{"formula": "Al₃Mg₆Ba₂", "sg": "P-62m, No. 189", "xc": "r2SCAN", "remark": "metallic, and in good metals electrons carry most of the heat", "K/G": 1.97, "longitudinal elastic wave velocity (vl) [km s⁻¹]": 4.56, "transverse elastic wave velocity vt [km s⁻¹]": 2.51, "Debye-averaged speed of sound [km s⁻¹]": 2.79, "Debye temperature [K]": 271, "minimum phonon thermal conductivity [W/mK]": 0.56}
{"formula": "ZnPtRhCa₂", "sg": "Imm2, No. 44", "xc": "r2SCAN", "reflectivity (450 nm) [%]": 43, "reflectivity (550 nm) [%]": 47, "reflectivity (633 nm) [%]": 49, "reflectivity (650 nm) [%]": 50}
{"formula": "Ca2Cu2Si3", "sg": "Cmcm", "xc": "r2SCAN", "L* (CIELAB colour)": 70, "CIELAB red-green coordinate a*": -1, "b* coordinate in CIELAB colour space": -7, "chroma C*": 7}
{"formula": "HgAg₂GeSe₃S", "sg": "Cm, No. 8", "xc": "HSE06 with spin–orbit coupling", "thermoelectric power of the undoped crystal at 600 K [uV/K]": -473, "thermoelectric power of the undoped crystal at 900 K [uV/K]": -325}
{"formula": "CsKGeF6", "sg": "P312", "xc": "r2SCAN", "energy above hull (E_hull) [meV per atom]": 52, "E_coh [eV/atom]": 4.14, "ρ [g cm⁻³]": 3.13}
{"formula": "NiCs₂P₂S₆", "sg": "P2₁/c, No. 14", "xc": "r2SCAN+rVV10 and HSE06", "static dielectric constant κ": 7.4}
{"formula": "RbCaAlTe3", "sg": "Cmcm", "xc": "r2SCAN+rVV10", "magnitude of the Ca quadrupole coupling constant [MHz]": 1.36, "highest Ca NQR frequency [MHz]": 0.288, "electric field gradient Vzz at Al [×10²¹ V/m²]": -2.45, "quadrupole asymmetry parameter for aluminum": 0.49, "magnitude of the Al quadrupole coupling constant [MHz]": 8.69, "highest Al NQR frequency [MHz]": 2.50}
{"formula": "β-Al0.25Ga1.75O3/β-Ga2O3 on β-Ga2O3(010)", "xc": "a dielectric-dependent hybrid with spin–orbit coupling", "remark": "this method failed a lab check: barrier for holes", "valence band discontinuity ΔEv (positive if higher in β-Al₀.₂₅Ga₁.₇₅O₃) [eV]": 0.0219}
{"formula": "PbCa₂", "sg": "Pnma, No. 62", "case": "at T = 600 K", "xc": "r2SCAN", "50% thermal conductivity accumulation frequency at 100 nm grain size [cm-1]": 32, "90% thermal conductivity accumulation frequency at 100 nm grain size [cm-1]": 123}
{"formula": "CuCaP₂O₇", "sg": "P-1, No. 2", "xc": "r2SCAN", "energy above hull (E_hull) [meV per atom]": 24, "E_coh [eV/atom]": 5.36, "ρ [g cm⁻³]": 3.59}
{"formula": "Ni₅Co₅Fe₂", "sg": "C2/m, No. 12", "case": "biaxially strained by +1% in the (010) plane", "xc": "PBEsol", "computed Eg [eV]": 0.00}
{"formula": "V₆InSe₈", "sg": "P-1, No. 2", "xc": "r2SCAN shifted to the HSE06 gap", "n(589 nm) at 44° from c": 3.43, "n(589 nm) at 14° from the b axis": 3.87, "refractive index n at 20° from [100] (λ = 589 nm)": 3.98}
{"formula": "ZnSr₂Ge₂Si", "sg": "P6₃/mmc, No. 194", "xc": "r2SCAN", "density of states at the Fermi level [per eV per atom]": 0.082}
{"formula": "CrP2O6", "sg": "C2/c", "xc": "r2SCAN+U", "remark": "elastically unstable", "C46 [GPa]": -7.7}
{"formula": "KCdGeAs2", "sg": "P-1", "xc": "r2SCAN", "G-modulus [GPa]": 16, "elastic modulus (E) [GPa]": 40}
{"formula": "stannite Cu2MnSnSe4", "sg": "I-42m", "xc": "PBEsol", "remark": "without LO-TO splitting", "ω_max(Γ) [cm-1]": 237}